LuBiSe [No. 129] was studied in r2SCAN+rVV10, where its conventional cell volume (6 atoms) equals 154.2 Å³. Within r2SCAN+rVV10, rock-salt YP [Fm-3m] is found to have a cell volume (8 atoms) of 181.9 Å³. CoRhIr₂Cu₂ [No. 25] was studied in PET-OMat-S (machine-learned potential), where its unit cell volume (Z = 1) equals 78.49 Å³ and its volume per atom equals 13.08 Å³. Within PBE, Ta₂Nb₂WP₅ [No. 166] is found to have a cell volume V (hexagonal axes, 30 atoms) of 484.9 Å³ and a volume per atom of 16.16 Å³. Within r2SCAN, Pd₅Au₃ [No. 65] is found to have a volume of the unit cell (Z = 2) of 253.9 Å³. Hg₃S₂I₂ [No. 74] was studied in HSEsol, where its unit-cell volume (56 atoms) equals 1766 Å³. Within PBE, Rb₂LaReO₆ [No. 225] is found to have a cell volume (Z = 4) of 647.6 Å³. La2FeAlO6 [I4/m] was studied in r2SCAN+rVV10 (remark: not the ground state), where its cell volume V equals 228.5 Å³ and its number of atoms in the cell equals 20. In₂GaAlS₆ [No. 146] was studied in PBE, where its unit cell volume (hexagonal axes) equals 612.6 Å³ and its number of formula units Z equals 3. CuGaO₂ [No. 156] was studied in PBEsol, where its cell volume V (4 atoms) equals 47.40 Å³ and its volume per atom equals 11.85 Å³. Within r2SCAN+rVV10, ThTe₂Br₂ [No. 12] is found to have a volume of the unit cell (Z = 4) of 705.2 Å³. Within r2SCAN+SOC, RuRh₂Pt [No. 119] is found to have a unit-cell volume of 112.1 Å³ and a number of formula units Z of 2. ferroelectric orthorhombic HfO₂ was studied in r2SCAN, where its unit cell volume equals 133.5 Å³, its number of formula units Z equals 4 and its volume per atom equals 11.13 Å³. ZrCo2P2 [I4/mmm] was studied in r2SCAN, where its unit cell volume (Z = 2) equals 126.5 Å³. Ga₂B₂N₃As [No. 160] was studied in PBEsol, where its volume of the conventional unit cell (hexagonal axes) equals 255.1 Å³ and its number of formula units Z equals 3. Within HSE06, CV2 [P-3m1] is found to have a cell volume (Z = 1) of 31.44 Å³ and a volume per atom of 10.48 Å³. hexagonal Mg2Ni [P6222] was studied in r2SCAN, where its volume of the conventional unit cell equals 301.0 Å³, its number of formula units Z equals 6 and its volume per atom equals 16.72 Å³. LaBiAl₂O₆ [No. 121] was studied in r2SCAN, where its conventional cell volume (20 atoms) equals 216.0 Å³ and its volume per atom equals 10.80 Å³. Within PET-OMat-S+D3(BJ) (machine-learned potential), KIrSe₂ [No. 166] is found to have a unit cell volume (hexagonal axes, 12 atoms) of 268.6 Å³. Li₂AgAuP₄ [No. 1] was studied in r2SCAN, where its conventional cell volume equals 144.1 Å³ and its number of formula units Z equals 1. ZrTi₂PtSi₄ [No. 6] was studied in revPBE, where its volume of the unit cell equals 130.0 Å³, its number of atoms in the cell equals 8 and its volume per atom equals 16.25 Å³. W₂BeB₂ [No. 127] was studied in r2SCAN, where its unit cell volume equals 100.3 Å³ and its number of formula units Z equals 2. HfZrTi2Se8 [Pmm2] was studied in MACE-MPA-0+D3(BJ) (machine-learned potential), where its unit-cell volume equals 286.9 Å³ and its number of formula units Z equals 1. BaAg₂GeS₄ [No. 23] was studied in r2SCAN, where its conventional cell volume (Z = 2) equals 382.6 Å³. YHf₅N₆ [No. 12] was studied in r2SCAN, where its unit cell volume equals 287.0 Å³ and its number of formula units Z equals 2. Y₃AgO₆ [No. 2] was studied in r2SCAN, where its unit cell volume equals 134.9 Å³ and its number of formula units Z equals 1. Fe₆GaSi [No. 187] was studied in N12, where its unit-cell volume equals 90.18 Å³ and its number of formula units Z equals 1. Within PBE, tausonite (SrTiO₃) is found to have a volume of the unit cell (5 atoms) of 61.22 Å³ and a volume per atom of 12.24 Å³. fergusonite LaNbO4 [C2/c] was studied in r2SCAN, where its unit cell volume (24 atoms) equals 335.7 Å³. Within r2SCAN, ZrCuSi₂ [No. 129] is found to have a conventional cell volume (8 atoms) of 123.8 Å³. rhombohedral Bi was studied in PBEsol, where its unit cell volume (hexagonal axes, 6 atoms) equals 206.1 Å³. Ca₂AlNbO₆ [No. 14] was studied in MACE-MPA-0 (machine-learned potential), where its cell volume V (20 atoms) equals 229.2 Å³.